Ba5Sr2Zn in Pbam was studied in DFT-r2SCAN, where its electron population outside the atomic regions per formula unit equals 0.17.
3C-silicon carbide in F-43m (using the r2SCAN-rVV10 relaxed structure) was studied in DFT-r2SCAN (remark: of the electrons alone, at long wavelengths), where its optical index n equals 2.55 and its birefringence equals 0.000. Measurements on SiC (F-43m) find a refractive index of 2.64 (3C, at 620 nm, 293 K). Measurements on SiC (phase not stated) find a size of the birefringence of 0.043 (visible).
Within DFT-r2SCAN, trigonal IrTiCaO6 in P-31c is found to have an average Bader volume of Ca of 12.2 Å^3, an average Bader volume of Ti of 6.8 Å^3, an average Bader volume of Ir of 10.6 Å^3 and an average Bader volume of O of 14.0 Å^3.
Within r2SCAN+rVV10, hexagonal MoTiSeTe3 in P-6m2 is found to have a volume per atom of 25.3 Å^3/atom.